Crystal; Symmetry; Case; Method; Result
La2SnS5; Pbam, No. 55; temperature: 300 K; r²SCAN; "median phonon mean free path for heat conduction 14 nm; median phonon group velocity (heat-carrying modes) 2.3 km/s; median lifetime of the phonons responsible for heat conduction 5.6 ps"
CaTa2Ru3; P4/mmm, No. 123; -; r²SCAN; "Vzz(Ca) -1.30 ×10²¹ V/m²; EFG asymmetry (Ca) 0.00; Ca quadrupolar coupling magnitude 1.29 MHz; highest nuclear quadrupole resonance frequency of calcium 0.276 MHz; Vzz(Ta) 4.09 ×10²¹ V/m²; EFG asymmetry (Ta) 0.00"